Computed values

We ran r²SCAN on BiCl2O2Pr (space group P4mm, no. 99) (remark: 4f levels left out) and found that its energy above hull is 0.0 meV/atom, its density is 6.63 g/cm³ and its formation energy with spin-orbit coupling is -2.329 eV/atom.